{"compound": "tetragonal BaTiO3(110)/tetragonal MnF2(100)", "method": "r²SCAN+rVV10", "work of interfacial separation [J/m^2]": 1.38, "shortest nearest-neighbor distance across the interface [angstrom]": 1.98, "interfacial dipole [eV]": -1.21}
{"compound": "Y3Tl", "space_group": "Pm-3m, No. 221", "system": "-1.5% biaxial strain in the (111) plane", "method": "r2SCAN", "remark": "without LO-TO splitting", "highest Γ-point phonon frequency [1/cm]": 177}